First-principles data

- barium ruthenium boride Ba$_2$Ru$_3$B$_5$ (space group C2): r2SCAN meta-GGA C$_{11}$ 239 GPa, C$_{12}$ 65.9 GPa, C$_{13}$ 78.3 GPa, C$_{22}$ 285 GPa, C$_{23}$ 112 GPa, C$_{33}$ 272 GPa
- CaSiN2 (space group Pbca), C on N's site, site 8c at 0.15 0.72 0.04: r2SCAN with HSE06 band edges number of singly occupied orbitals in the +1 charge state 2, number of singly occupied orbitals in the 0 charge state 1, number of singly occupied orbitals in the -1 charge state 0.00
- magnesium antimonide MgSb (space group Pbca): r2SCAN+rVV10 frequency of the highest phonon mode 286 cm⁻¹, highest LO phonon frequency at Γ 286 cm⁻¹, phonon band center 154 cm⁻¹, T$_D$ derived from the average phonon frequency 295 K, largest phonon band gap 20 cm⁻¹, zero-point energy correction 28.6 meV/atom
- yttrium iridium silicide Y$_2$Ir$_3$Si$_5$ (space group Ibam): r2SCAN meta-GGA closest Ir–Si contact distance 2.33 Å, closest Y–Si contact distance 2.94 Å